Simulation summary

With GGA-PBEsol, we obtain for GaInFe6B (space group P-6, No. 174) (spins ferromagnetic) a mean atomic volume of 11.9 Å^3/atom.
Calculations on Mn5Nb4Ge3 (space group C2/m, No. 12) with r²SCAN yield a mean atomic volume of 14.7 Å^3/atom.
With r²SCAN, we obtain for AcNpPO2 (space group Cmcm) a mean atomic volume of 19.3 Å^3/atom.
With PET-OMat-S (machine-learned potential), we obtain for ordered Zr0.75Ti0.25Se2 (space group Cmmm, No. 65) (-1.5% uniaxial strain along [010]) a mean atomic volume of 25.8 Å^3/atom.